DFT results

Crystal  Space group  Functional  net magnetization [μ_B/atom]
MnCoPtSn  No. 216  r2SCAN  1.50
CsAlW2O8  No. 164  r2SCAN+rVV10  0.00